First-principles data

Ti5Ni4In (space group P4/m)
functional: r2SCAN
per-atom electron population of the occupied Ti(3d) states: 2.9
centre of gravity of the occupied Ti 3d states with respect to the Fermi energy: -1.91 eV
per-atom electron population of the occupied Ni(3d) states: 8.8
centre of gravity of the occupied Ni 3d states with respect to the Fermi energy: -2.52 eV
per-atom electron population of the occupied In(5s) states: 1.2
centre of gravity of the occupied In 5s states with respect to the Fermi energy: -6.48 eV

La4OsRhCl2 (space group P2/m, monoclinic)
functional: r2SCAN+rVV10
per-atom electron population of the occupied La(5d) states: 2.0
centre of gravity of the occupied La 5d states with respect to the Fermi energy: -2.10 eV
per-atom electron population of the occupied La(4f) states: 0.2
centre of gravity of the occupied La 4f states with respect to the Fermi energy: -1.94 eV
per-atom electron population of the occupied Os(5d) states: 7.1
centre of gravity of the occupied Os 5d states with respect to the Fermi energy: -1.82 eV

YSb3O9 (space group P2_1/m, monoclinic)
functional: r2SCAN
per-atom electron population of the occupied Y(4d) states: 1.1
centre of gravity of the occupied Y 4d states with respect to the top of the valence band: -3.36 eV
per-atom electron population of the occupied Sb(5s) states: 0.7
centre of gravity of the occupied Sb 5s states with respect to the top of the valence band: -8.46 eV
per-atom electron population of the occupied Sb(5p) states: 1.1
centre of gravity of the occupied Sb 5p states with respect to the top of the valence band: -4.98 eV

Mg3In2Bi (space group P4/mmm, tetragonal)
functional: r2SCAN
per-atom electron population of the occupied In(5s) states: 1.5
centre of gravity of the occupied In 5s states with respect to the Fermi energy: -5.38 eV
per-atom electron population of the occupied In(5p) states: 2.8
centre of gravity of the occupied In 5p states with respect to the Fermi energy: -2.93 eV
per-atom electron population of the occupied Bi(6s) states: 1.9
centre of gravity of the occupied Bi 6s states with respect to the Fermi energy: -11.19 eV

Mg5Cu6Zn (space group Immm, orthorhombic)
functional: r2SCAN
per-atom electron population of the occupied Cu(3d) states: 9.9
centre of gravity of the occupied Cu 3d states with respect to the Fermi energy: -3.24 eV
per-atom electron population of the occupied Zn(3d) states: 10
centre of gravity of the occupied Zn 3d states with respect to the Fermi energy: -7.52 eV

defect chalcopyrite HgGa2Te4 (space group I-4, tetragonal)
functional: r2SCAN+rVV10
per-atom electron population of the occupied Hg(5d) states: 10
centre of gravity of the occupied Hg 5d states with respect to the top of the valence band: -6.90 eV
per-atom electron population of the occupied Ga(4s) states: 1.2
centre of gravity of the occupied Ga 4s states with respect to the top of the valence band: -7.01 eV
per-atom electron population of the occupied Ga(4p) states: 1.9
per-atom electron population of the occupied Te(5s) states: 1.7

LaScCo10 (space group Pmmm, orthorhombic)
functional: r2SCAN
per-atom electron population of the occupied Co(3d) states: 7.8
centre of gravity of the occupied Co 3d states with respect to the Fermi energy: -2.78 eV

LaSbS2Br2 (space group P21/c)
functional: r2SCAN+rVV10
per-atom electron population of the occupied La(5d) states: 1.7
per-atom electron population of the occupied La(4f) states: 0.2
centre of gravity of the occupied La 4f states with respect to the top of the valence band: -1.54 eV
per-atom electron population of the occupied Sb(5s) states: 1.8
centre of gravity of the occupied Sb 5s states with respect to the top of the valence band: -7.89 eV
per-atom electron population of the occupied Sb(5p) states: 2.4